DFT results

compound  space group  functional  result
CdZn2Se3  P63mc  MACE-MPA-0+D3(BJ) (machine-learned potential)  cell volume 296.9 Å³; number of atoms in the cell 12
C14 Nb2Co3Si  -  DFT (r2SCAN)  cell volume (12 atoms) 150.8 Å³; volume per atom 12.57 Å³
HgMg7S6Se2  P3m1, #156  SevenNet-l3i5 (machine-learned potential)  cell volume (16 atoms) 392.6 Å³
In3Se2S2  Imma, #74  DFT (r2SCAN)  cell volume (28 atoms) 719.7 Å³